Computed values

Q: What does PET-MAD-S 1.6 (machine-learned potential) give for ordered MgSe0.4Te0.6 in R3m, no. 160?
A: The lowest optical phonon at the zone centre (negative if imaginary) is 29.10 cm⁻¹.

Q: What does r²SCAN give for ZnGa2SiAs4 in I-42m, no. 121?
A: The lowest optical phonon at the zone centre (negative if imaginary) is 82.00 cm⁻¹.

Task: estimate the r²SCAN result for AlNbO4 in F-43m, no. 216 (at 8 GPa).
Answer: lowest optical phonon at the zone centre (negative if imaginary) -155.2 cm⁻¹, mean electronic relative permittivity 2.227, long-wavelength refractive index (mean over directions) 1.492 and birefringence (extraordinary less ordinary index) 0.000

Q: What does GGA-PBEsol give for stannite Cu2CdGeTe4 (+1.6% uniaxial strain along [001], other dimensions held)?
A: The lowest optical phonon at the zone centre (negative if imaginary) is 43.65 cm⁻¹.

Task: estimate the HSE result for NiAl4 in R-3m, no. 166 (on the lattice of AgAl4).
Answer: lowest optical phonon at the zone centre (negative if imaginary) 65.80 cm⁻¹

Q: What does HSE06+D3(BJ) give for HgGaCl4 in P-1, no. 2?
A: The lowest optical phonon at the zone centre (negative if imaginary) is 26.70 cm⁻¹.

Q: What does GGA-PBEsol give for Hf3NbCN3 in I4mm, no. 107?
A: The lowest optical phonon at the zone centre (negative if imaginary) is 125.2 cm⁻¹, the resistivity from phonons at 300 K (in the basal plane) is 15.63 μΩ cm, the resistivity from phonons at 300 K (along c) is 52.42 μΩ cm, the electron-phonon coupling constant λ is 0.693 and the electrons' mean free path at 300 K is 5.160 nm.

Task: estimate the GGA-PBEsol result for SrCaAgBi in F-43m, no. 216.
Answer: lowest optical phonon at the zone centre (negative if imaginary) 56.77 cm⁻¹